First-principles data

Within DFT-PBEsol, tetragonal AuCuIn4 [I422, tetragonal] is found to have a resistivity ρ at 300 K of 9.8 uOhm cm. Within DFT (r2SCAN), Li4Al3Ge3O12Cl [P-43n] is found to have a B/G ratio of 1.82, a P-wave velocity VP of 5.73 km s⁻¹, a shear-wave speed cs of 3.22 km s⁻¹, an average acoustic velocity of 3.59 km s⁻¹, a θ_Debye of 445 K and a κph,min of 1.2 W/(m K). rhombohedral Ti2Au2C [R-3m, rhombohedral] was studied in DFT (r2SCAN), where its G equals 64.4 GPa, its Young modulus equals 170 GPa, its ν equals 0.32, its crystal density equals 11.3 g/cc, its bulk modulus equals 156 GPa and its AU equals 0.26. cubic Ca2CuGa [Fm-3m, cubic] was studied in WC, where its frequency of the lowest Γ-point optical mode (negative values denote imaginary frequencies) equals 80.75 1/cm. orthorhombic V2O3F [Amm2, orthorhombic] was studied in r²SCAN+U, where its electron DOS mass mde equals 3.3 m_e, its CB effective density of states at room temperature equals 1.5e+20 per cm³, its E(next same-spin CB) − E(lowest CB) equals 0.61 eV, its spin splitting between the conduction band edges equals 1.34 eV, its hole effective mass equals 2.2 m_e and its hole density-of-states effective mass equals 1.5 m_e. tetragonal Ca2Ir3GaGe4 [P-4m2, tetragonal] was studied in DFT (r2SCAN), where its plasma energy ħω_p equals 4.53 eV, its Fermi-surface rms average of vF equals 5.25 ×10⁵ m/s, its ρ0 × λ equals 13.2 ×10⁻¹⁶ Ω m², its lowest plasma frequency ωp equals 2.82 eV, its maximum Drude plasma frequency equals 5.18 eV and its ρλ product along the best axis equals 10.1 ×10⁻¹⁶ Ω m². tetragonal Ir2Co4AlGa5 [I4/mmm, tetragonal] was studied in r²SCAN+rVV10, where its enthalpy of formation equals -0.35 eV/atom. monoclinic ZnMo2O7 [C2/c, monoclinic] was studied in hybrid DFT (HSE06), where its computed minimum vertical gap between the valence and conduction bands equals 3.88 eV.